Calculated properties

Formula	Symmetry	Case	Functional	Remark	Result
Ca3AsBr3	Pm-3m	holes	HSE06 + SOC	-	thermopower at 300 K for a doping level of 1e+18 cm⁻³ 454 uV/K; thermopower at 300 K for a doping level of 1e+19 cm⁻³ 260 uV/K; thermopower at 300 K for a doping level of 1e+20 cm⁻³ 99 uV/K; thermopower at 300 K for a doping level of 1e+21 cm⁻³ 38 uV/K
NaCl-type DyP	-	mobile electrons	r2SCAN + SOC	The undoped crystal's own electrons and holes change the coefficient by 10 μV/K or more up to 10²⁰ per cm³ at 300 K, up to 10²⁰ at 600 K and up to 10²¹ at 900 K, and the second set's often at heavier doping and lower temperature too. Those values hang on the overlap, and on giving electrons and holes the same relaxation time. r2SCAN can close a real gap. In the DFT code and without spin-orbit coupling, HSE06 gives these bands no gap	thermopower at 300 K for a doping level of 1e+18 cm⁻³ -4 uV/K; thermopower at 300 K for a doping level of 1e+19 cm⁻³ -4 uV/K; thermopower at 300 K for a doping level of 1e+20 cm⁻³ -6 uV/K; thermopower at 300 K for a doping level of 1e+21 cm⁻³ -14 uV/K
La2ScTaO7	Imma	electrons	r2SCAN + SOC	-	thermopower at 300 K for a doping level of 1e+18 cm⁻³ -630 uV/K; thermopower at 300 K for a doping level of 1e+19 cm⁻³ -432 uV/K; thermopower at 300 K for a doping level of 1e+20 cm⁻³ -241 uV/K; thermopower at 300 K for a doping level of 1e+21 cm⁻³ -66 uV/K
IrAuSe2	No. 166	hole transport	r2SCAN + SOC	The undoped crystal's own electrons and holes change the coefficient by 10 μV/K or more up to 10¹⁸ per cm³ at 600 K and up to 10¹⁹ at 900 K, and the second set's often at heavier doping and lower temperature too. Those values, of which some even have their sign reversed, hang on the gap, and on giving electrons and holes the same relaxation time. r2SCAN usually makes a gap too narrow. HSE06 gives these bands a gap of 1.40 eV	thermopower at 300 K for a doping level of 1e+18 cm⁻³ 627 uV/K; thermopower at 300 K for a doping level of 1e+19 cm⁻³ 429 uV/K; thermopower at 300 K for a doping level of 1e+20 cm⁻³ 231 uV/K; thermopower at 300 K for a doping level of 1e+21 cm⁻³ 59 uV/K
LiInSiO4	Pnma	holes	HSE06 + SOC	-	thermopower at 300 K for a doping level of 1e+18 cm⁻³ 744 uV/K; thermopower at 300 K for a doping level of 1e+19 cm⁻³ 546 uV/K; thermopower at 300 K for a doping level of 1e+20 cm⁻³ 348 uV/K; thermopower at 300 K for a doping level of 1e+21 cm⁻³ 156 uV/K
SnSe5	No. 12	mobile electrons	HSE06 + SOC	-	thermopower at 300 K for a doping level of 1e+18 cm⁻³ -406 uV/K; thermopower at 300 K for a doping level of 1e+19 cm⁻³ -216 uV/K; thermopower at 300 K for a doping level of 1e+20 cm⁻³ -87 uV/K; thermopower at 300 K for a doping level of 1e+21 cm⁻³ -26 uV/K
Ag6MgF8	R-3	holes	HSE06 + SOC	The holes are so heavy that they may hop rather than move in bands, which the calculation assumes	thermopower at 300 K for a doping level of 1e+18 cm⁻³ 846 uV/K; thermopower at 300 K for a doping level of 1e+19 cm⁻³ 648 uV/K; thermopower at 300 K for a doping level of 1e+20 cm⁻³ 450 uV/K; thermopower at 300 K for a doping level of 1e+21 cm⁻³ 250 uV/K
GaMgTm	No. 189	mobile electrons	r2SCAN + SOC	The undoped crystal's own electrons and holes change the coefficient by 10 μV/K or more up to 10²¹ per cm³ at 300 K, up to 10²¹ at 600 K and up to 10²¹ at 900 K, and the second set's often at heavier doping and lower temperature too. Those values hang on the overlap, and on giving electrons and holes the same relaxation time. r2SCAN can close a real gap. In the DFT code and without spin-orbit coupling, HSE06 gives these bands no gap	thermopower at 300 K for a doping level of 1e+18 cm⁻³ -18 uV/K; thermopower at 300 K for a doping level of 1e+19 cm⁻³ -18 uV/K; thermopower at 300 K for a doping level of 1e+20 cm⁻³ -19 uV/K; thermopower at 300 K for a doping level of 1e+21 cm⁻³ -22 uV/K
Na4OBr2	I4/mmm	electrons	r2SCAN + SOC	-	thermopower at 300 K for a doping level of 1e+18 cm⁻³ -355 uV/K; thermopower at 300 K for a doping level of 1e+19 cm⁻³ -170 uV/K; thermopower at 300 K for a doping level of 1e+20 cm⁻³ -48 uV/K
LaSb3O9	Cmcm	electrons	r2SCAN + SOC	-	thermopower at 300 K for a doping level of 1e+18 cm⁻³ -366 uV/K; thermopower at 300 K for a doping level of 1e+19 cm⁻³ -179 uV/K; thermopower at 300 K for a doping level of 1e+20 cm⁻³ -55 uV/K
Ag2MgSiTe4	I-42m	holes	r2SCAN + SOC	The undoped crystal's own electrons and holes change the coefficient by 10 μV/K or more up to 10¹⁸ per cm³ at 900 K, and the second set's often at heavier doping and lower temperature too. Those values hang on the gap, and on giving electrons and holes the same relaxation time. r2SCAN usually makes a gap too narrow. HSE06 gives these bands a gap of 1.22 eV	thermopower at 300 K for a doping level of 1e+18 cm⁻³ 396 uV/K; thermopower at 300 K for a doping level of 1e+19 cm⁻³ 223 uV/K; thermopower at 300 K for a doping level of 1e+20 cm⁻³ 116 uV/K; thermopower at 300 K for a doping level of 1e+21 cm⁻³ 56 uV/K
SnAgPr	No. 186	mobile electrons	DFT-HSE06	-	thermopower at 300 K for a doping level of 1e+18 cm⁻³ -17 uV/K; thermopower at 300 K for a doping level of 1e+19 cm⁻³ -17 uV/K; thermopower at 300 K for a doping level of 1e+20 cm⁻³ -18 uV/K; thermopower at 300 K for a doping level of 1e+21 cm⁻³ -19 uV/K
UH12C8O6	No. 2	mobile electrons	HSE06 + SOC	The electrons are so heavy that they may hop rather than move in bands, which the calculation assumes	thermopower at 300 K for a doping level of 1e+18 cm⁻³ -774 uV/K; thermopower at 300 K for a doping level of 1e+19 cm⁻³ -575 uV/K; thermopower at 300 K for a doping level of 1e+20 cm⁻³ -376 uV/K; thermopower at 300 K for a doping level of 1e+21 cm⁻³ -169 uV/K
KSbB2O6	No. 9	mobile electrons	HSE06 + SOC	-	thermopower at 300 K for a doping level of 1e+18 cm⁻³ -434 uV/K; thermopower at 300 K for a doping level of 1e+19 cm⁻³ -241 uV/K; thermopower at 300 K for a doping level of 1e+20 cm⁻³ -85 uV/K; thermopower at 300 K for a doping level of 1e+21 cm⁻³ -21 uV/K
ordered Ba1.5Ca0.5Ge	No. 72	hole transport	r2SCAN + SOC	The undoped crystal's own electrons and holes change the coefficient by 10 μV/K or more up to 10¹⁸ per cm³ at 300 K, up to 10¹⁹ at 600 K and up to 10²⁰ at 900 K, and the second set's often at heavier doping and lower temperature too. Those values, of which some even have their sign reversed, hang on the gap, and on giving electrons and holes the same relaxation time. r2SCAN usually makes a gap too narrow. HSE06 gives these bands a gap of 0.33 eV	thermopower at 300 K for a doping level of 1e+18 cm⁻³ 299 uV/K; thermopower at 300 K for a doping level of 1e+19 cm⁻³ 225 uV/K; thermopower at 300 K for a doping level of 1e+20 cm⁻³ 111 uV/K; thermopower at 300 K for a doping level of 1e+21 cm⁻³ 31 uV/K
Mo2La2O9	No. 1	hole transport	r2SCAN + SOC	The holes are so heavy that they may hop rather than move in bands, which the calculation assumes	thermopower at 300 K for a doping level of 1e+18 cm⁻³ 741 uV/K; thermopower at 300 K for a doping level of 1e+19 cm⁻³ 543 uV/K; thermopower at 300 K for a doping level of 1e+20 cm⁻³ 345 uV/K; thermopower at 300 K for a doping level of 1e+21 cm⁻³ 149 uV/K